Simulation summary

Compound	Symmetry	Case	Method	Result
Cs2PdH4	P42/mnm	+2.4% uniaxial strain along [001]	HSE06+BSE	lowest optically allowed excitonic transition energy 3.040 eV
osmium tetroxide (OsO₄)	I4̄2m	6 GPa	HSE06+BSE	lowest optically allowed excitonic transition energy 3.394 eV
KNiO₆I	P312	uniaxial strain ε = +2.4% along [0001]	HSE06+BSE	lowest optically allowed excitonic transition energy 2.660 eV; onset energy of strong light absorption (abs. coeff. 10/μm) 2.504 eV